First-principles data

Formula; Space group; Method; Formation energy [eV/atom]
C12H13NO6; P-1; r2SCAN+rVV10; -0.47
PtB; R-3m; r2SCAN+rVV10; -0.20